Computed values

1. Sr4InAs3Te [Pbam]: HSE calculated minimum direct band gap 1.53 eV, calculated E_g^SOC 1.44 eV
2. V6CoAu [Pm-3]: r²SCAN interband imaginary permittivity ε″ at 0.5 eV 108, interband imaginary permittivity ε″ at 0.75 eV 78, interband imaginary permittivity ε″ at 1 eV 61, interband imaginary permittivity ε″ at 1.25 eV 55, interband imaginary permittivity ε″ at 1.5 eV 50, interband imaginary permittivity ε″ at 2 eV 35